Computed values

orthorhombic CaLaGaSn [Amm2]; PET-MAD-S 1.6 (machine-learned potential); arithmetic mean of the Voigt and Reuss shear moduli 29.16 GPa; polycrystalline Young's modulus (Hill) 73.53 GPa; Poisson's ratio νH in the Hill approximation 0.261; longitudinal acoustic velocity (polycrystalline average) 4.162 km/s; transverse elastic wave velocity in the polycrystal 2.367 km/s; ΘD (elastic) 254.1 K
cubic TiAuAl [F-43m]; DFT-PBEsol; arithmetic mean of the Voigt and Reuss shear moduli 58.25 GPa; polycrystalline Young's modulus (Hill) 152.1 GPa; elastic constant C11 185.4 GPa; elastic constant C12 102.9 GPa; elastic constant C44 73.41 GPa
HfN [P63/mmc], started as NiAs type; MACE-MPA-0 (machine-learned potential); arithmetic mean of the Voigt and Reuss shear moduli 124.0 GPa; polycrystalline Young's modulus (Hill) 320.6 GPa; elastic constant C11 468.3 GPa; elastic constant C12 148.6 GPa; elastic constant C13 164.4 GPa; elastic constant C33 427.5 GPa; vs measured: HfN (NaCl type, Fm-3m): Young's modulus = 464 GPa; HfN (rock salt, Fm-3m): shear modulus = 174 GPa
orthorhombic ordered ZrI2.5Br0.5 [Amm2], lattice fixed to that of Zr2I5Cl; r2SCAN+D3(BJ) (remark: doubtful: a control may not isolate what it is meant to, or may not be quite as described); arithmetic mean of the Voigt and Reuss shear moduli 8.35 GPa; polycrystalline Young's modulus (Hill) 20.36 GPa
tetragonal ordered Cd0.5Zn0.5SiAs2 [I-4]; DFT-r2SCAN; arithmetic mean of the Voigt and Reuss shear moduli 41.10 GPa; polycrystalline Young's modulus (Hill) 103.8 GPa; elastic constant C11 112.5 GPa; elastic constant C12 51.06 GPa; elastic constant C13 55.74 GPa; elastic constant C33 104.8 GPa
tetragonal Sr4PBiO [I4mm]; DFT-PBEsol; arithmetic mean of the Voigt and Reuss shear moduli 28.39 GPa; polycrystalline Young's modulus (Hill) 70.22 GPa; elastic constant C11 88.30 GPa; elastic constant C12 27.71 GPa; elastic constant C13 22.88 GPa
tetragonal Pt8Sn [I4/mmm]; SevenNet-l3i5 (machine-learned potential); arithmetic mean of the Voigt and Reuss shear moduli 43.63 GPa; polycrystalline Young's modulus (Hill) 122.8 GPa; elastic constant C11 298.3 GPa; elastic constant C12 165.6 GPa; elastic constant C13 201.1 GPa; elastic constant C33 256.2 GPa
hexagonal RuB [P63/mmc]; PET-OMAD-S (machine-learned potential); arithmetic mean of the Voigt and Reuss shear moduli 184.1 GPa; polycrystalline Young's modulus (Hill) 458.1 GPa; ΔE relative to P-6m2 112.8 meV per atom; Poisson's ratio νH in the Hill approximation 0.244; longitudinal acoustic velocity (polycrystalline average) 7.662 km/s; transverse elastic wave velocity in the polycrystal 4.456 km/s
tetragonal HfMn3P2 [I4mm]; MACE-MPA-0 (machine-learned potential); arithmetic mean of the Voigt and Reuss shear moduli 64.98 GPa; polycrystalline Young's modulus (Hill) 169.8 GPa; elastic constant C11 212.8 GPa; elastic constant C12 129.1 GPa; elastic constant C13 103.7 GPa; elastic constant C33 218.0 GPa
monoclinic RuAg2CuO4 [P2/m]; MACE-MPA-0 (machine-learned potential); arithmetic mean of the Voigt and Reuss shear moduli 26.97 GPa; polycrystalline Young's modulus (Hill) 74.21 GPa; Poisson's ratio νH in the Hill approximation 0.376; longitudinal acoustic velocity (polycrystalline average) 4.386 km/s; transverse elastic wave velocity in the polycrystal 1.956 km/s; ΘD (elastic) 278.8 K
orthorhombic BaMg [Pmma]; PET-OMat-S (machine-learned potential); arithmetic mean of the Voigt and Reuss shear moduli 9.87 GPa; polycrystalline Young's modulus (Hill) 23.69 GPa; Poisson's ratio νH in the Hill approximation 0.200; longitudinal acoustic velocity (polycrystalline average) 2.868 km/s; transverse elastic wave velocity in the polycrystal 1.756 km/s; ΘD (elastic) 166.1 K
Cd3SnMgSe5 [R3m]; PET-OMat-S (machine-learned potential); arithmetic mean of the Voigt and Reuss shear moduli 26.86 GPa; polycrystalline Young's modulus (Hill) 69.52 GPa; elastic constant C11 92.40 GPa; elastic constant C12 37.02 GPa; elastic constant C13 39.27 GPa; elastic constant C33 91.09 GPa
monoclinic ordered Nb0.5Ta0.5CuAl2 [C2]; MACE-MPA-0 (machine-learned potential); arithmetic mean of the Voigt and Reuss shear moduli 54.34 GPa; polycrystalline Young's modulus (Hill) 145.5 GPa; Poisson's ratio νH in the Hill approximation 0.339; longitudinal acoustic velocity (polycrystalline average) 5.692 km/s; transverse elastic wave velocity in the polycrystal 2.809 km/s; ΘD (elastic) 377.9 K
cubic W6AlSi [Pm-3]; SevenNet-0 (machine-learned potential); arithmetic mean of the Voigt and Reuss shear moduli 91.28 GPa; polycrystalline Young's modulus (Hill) 248.9 GPa; elastic constant C11 536.0 GPa; elastic constant C12 187.6 GPa; elastic constant C44 57.40 GPa; Poisson's ratio νH in the Hill approximation 0.363
orthorhombic Hf2TiCoV4Ge4 [Amm2]; PET-OMat-S (machine-learned potential); arithmetic mean of the Voigt and Reuss shear moduli 43.80 GPa; polycrystalline Young's modulus (Hill) 118.9 GPa; highest Gamma-point phonon wavenumber of the calculated cell 306.8 cm-1; Poisson's ratio νH in the Hill approximation 0.357; longitudinal acoustic velocity (polycrystalline average) 4.823 km/s; transverse elastic wave velocity in the polycrystal 2.276 km/s
V7Mo2 [C2/m]; PET-OMat-S (machine-learned potential); arithmetic mean of the Voigt and Reuss shear moduli 26.53 GPa; polycrystalline Young's modulus (Hill) 75.97 GPa; Poisson's ratio νH in the Hill approximation 0.431; longitudinal acoustic velocity (polycrystalline average) 5.508 km/s; transverse elastic wave velocity in the polycrystal 1.912 km/s; ΘD (elastic) 268.9 K
hexagonal MgLaSn [P63/mmc]; SevenNet-0 (machine-learned potential); arithmetic mean of the Voigt and Reuss shear moduli 15.90 GPa; polycrystalline Young's modulus (Hill) 42.76 GPa; elastic constant C11 85.00 GPa; elastic constant C12 49.03 GPa; elastic constant C13 36.81 GPa; elastic constant C33 41.35 GPa
hexagonal HfPtSi [P-62m], lattice fixed to that of TiPtSi; DFT-PBEsol; arithmetic mean of the Voigt and Reuss shear moduli 127.8 GPa; polycrystalline Young's modulus (Hill) 334.7 GPa; elastic constant C11 448.5 GPa; elastic constant C12 213.6 GPa; elastic constant C13 223.1 GPa; elastic constant C33 416.0 GPa
rhombohedral Hf2InN [R3m]; PET-OMAD-S (machine-learned potential); arithmetic mean of the Voigt and Reuss shear moduli 71.71 GPa; polycrystalline Young's modulus (Hill) 183.7 GPa; elastic constant C11 234.6 GPa; elastic constant C12 77.65 GPa; elastic constant C13 101.0 GPa; elastic constant C33 229.0 GPa
trigonal Ni2CuIn2 [P-3m1]; MACE-MPA-0 (machine-learned potential); arithmetic mean of the Voigt and Reuss shear moduli 30.75 GPa; polycrystalline Young's modulus (Hill) 83.43 GPa; elastic constant C11 133.5 GPa; elastic constant C12 84.81 GPa; elastic constant C13 66.72 GPa; elastic constant C33 170.1 GPa
hexagonal Sc2PdGa3 [P63/mmc]; PET-OMat-S (machine-learned potential); arithmetic mean of the Voigt and Reuss shear moduli 51.45 GPa; polycrystalline Young's modulus (Hill) 130.9 GPa; elastic constant C11 157.5 GPa; elastic constant C12 59.88 GPa; elastic constant C13 63.07 GPa; elastic constant C33 177.7 GPa
tetragonal ordered NaBr0.5I0.5 [P4/mmm]; PBEsol+D3; arithmetic mean of the Voigt and Reuss shear moduli 12.19 GPa; polycrystalline Young's modulus (Hill) 31.09 GPa; elastic constant C11 39.00 GPa; elastic constant C12 21.41 GPa; elastic constant C13 8.68 GPa
tetragonal Ta8CuAuGa2 [P4212], 2/2 superlattice; MACE-MPA-0 (machine-learned potential); arithmetic mean of the Voigt and Reuss shear moduli 55.57 GPa; polycrystalline Young's modulus (Hill) 153.0 GPa; Poisson's ratio νH in the Hill approximation 0.377; longitudinal acoustic velocity (polycrystalline average) 4.327 km/s; transverse elastic wave velocity in the polycrystal 1.924 km/s; ΘD (elastic) 251.2 K
monoclinic ordered K0.5Na1.5HOCl [Pm]; DFT-PBEsol; arithmetic mean of the Voigt and Reuss shear moduli 8.32 GPa; polycrystalline Young's modulus (Hill) 22.29 GPa; highest Gamma-point phonon wavenumber of the calculated cell 3637 cm-1; enthalpy of mixing ΔH_mix from the P21/m end members K2HOCl and Na2HOCl 16.37 meV per atom; Poisson's ratio νH in the Hill approximation 0.340; longitudinal acoustic velocity (polycrystalline average) 3.987 km/s